When the β-Al<sub>1.25</sub>Ga<sub>0.75</sub>O<sub>3</sub>–β-Al<sub>1.25</sub>In<sub>0.25</sub>Ga<sub>0.5</sub>O<sub>3</sub> heterointerface on a (010) β-Al<sub>1.25</sub>In<sub>0.25</sub>Ga<sub>0.5</sub>O<sub>3</sub> substrate is calculated with a dielectric-dependent hybrid with spin–orbit coupling (remark: this method failed a lab check: barrier for holes), the valence band offset (β-Al<sub>1.25</sub>Ga<sub>0.75</sub>O<sub>3</sub> relative to β-Al<sub>1.25</sub>In<sub>0.25</sub>Ga<sub>0.5</sub>O<sub>3</sub>) is 0.073 eV.

When the β-Al<sub>0.25</sub>In<sub>0.25</sub>Ga<sub>1.5</sub>O<sub>3</sub>–β-Al<sub>0.25</sub>Ga<sub>1.75</sub>O<sub>3</sub> heterointerface on a (−201) β-Al<sub>0.5</sub>Ga<sub>1.5</sub>O<sub>3</sub> substrate is calculated with a dielectric-dependent hybrid with spin–orbit coupling (remark: this method failed a lab check: barrier for holes), the valence band offset (β-Al<sub>0.25</sub>In<sub>0.25</sub>Ga<sub>1.5</sub>O<sub>3</sub> relative to β-Al<sub>0.25</sub>Ga<sub>1.75</sub>O<sub>3</sub>) is 0.117 eV.

When the MgS–Al<sub>0.75</sub>Ga<sub>0.25</sub>As<sub>0.9375</sub>Sb<sub>0.0625</sub> heterointerface on a (110) Ge substrate is calculated with HSE06 with spin–orbit coupling, the valence band offset (MgS relative to Al<sub>0.75</sub>Ga<sub>0.25</sub>As<sub>0.9375</sub>Sb<sub>0.0625</sub>) is -2.590 eV, the calculated bandgap of MgS is 4.534 eV and the calculated bandgap of Al<sub>0.75</sub>Ga<sub>0.25</sub>As<sub>0.9375</sub>Sb<sub>0.0625</sub> is 1.766 eV.

When the Mg<sub>0.3125</sub>Cd<sub>0.125</sub>Zn<sub>0.5625</sub>O–Cd<sub>0.25</sub>Zn<sub>0.75</sub>O heterointerface on a (0001) ZnO substrate is calculated with HSE06 with spin–orbit coupling (remark: this method failed a lab check: barrier for holes), the valence band offset (Mg<sub>0.3125</sub>Cd<sub>0.125</sub>Zn<sub>0.5625</sub>O relative to Cd<sub>0.25</sub>Zn<sub>0.75</sub>O) is -0.154 eV.

When the In<sub>0.0625</sub>Al<sub>0.9375</sub>N–Al<sub>0.8125</sub>Ga<sub>0.1875</sub>N heterointerface on a (0001) AlN substrate is calculated with HSE06 with spin–orbit coupling (remark: this method failed a lab check: barrier for holes), the valence band offset (In<sub>0.0625</sub>Al<sub>0.9375</sub>N relative to Al<sub>0.8125</sub>Ga<sub>0.1875</sub>N) is 0.114 eV.

We ran a dielectric-dependent hybrid with spin–orbit coupling on La0.5Y0.5ScO3/LaGaO3 on La0.5Y0.5ScO3(001) and found that its valence band offset (La<sub>0.5</sub>Y<sub>0.5</sub>ScO<sub>3</sub> relative to LaGaO<sub>3</sub>) is -0.027 eV, its calculated bandgap of La<sub>0.5</sub>Y<sub>0.5</sub>ScO<sub>3</sub> is 6.313 eV and its calculated bandgap of LaGaO<sub>3</sub> is 5.439 eV.

We ran a dielectric-dependent hybrid with spin–orbit coupling on the KNb<sub>0.25</sub>Sb<sub>0.75</sub>O<sub>3</sub>–K<sub>0.5</sub>Ag<sub>0.5</sub>NbO<sub>3</sub> heterointerface on a (001) KNb<sub>0.25</sub>Sb<sub>0.75</sub>O<sub>3</sub> substrate and found that its valence band offset (KNb<sub>0.25</sub>Sb<sub>0.75</sub>O<sub>3</sub> relative to K<sub>0.5</sub>Ag<sub>0.5</sub>NbO<sub>3</sub>) is -0.700 eV, its calculated bandgap of KNb<sub>0.25</sub>Sb<sub>0.75</sub>O<sub>3</sub> is 3.201 eV and its calculated bandgap of K<sub>0.5</sub>Ag<sub>0.5</sub>NbO<sub>3</sub> is 2.712 eV.

We ran HSE06 with spin–orbit coupling on Al0.8125Ga0.1875As0.875Sb0.125/Cd0.3125Mg0.6875S0.9375Se0.0625 on Ge(110) and found that its valence band offset (Al<sub>0.8125</sub>Ga<sub>0.1875</sub>As<sub>0.875</sub>Sb<sub>0.125</sub> relative to Cd<sub>0.3125</sub>Mg<sub>0.6875</sub>S<sub>0.9375</sub>Se<sub>0.0625</sub>) is 2.119 eV, its calculated bandgap of Al<sub>0.8125</sub>Ga<sub>0.1875</sub>As<sub>0.875</sub>Sb<sub>0.125</sub> is 1.611 eV and its calculated bandgap of Cd<sub>0.3125</sub>Mg<sub>0.6875</sub>S<sub>0.9375</sub>Se<sub>0.0625</sub> is 3.441 eV.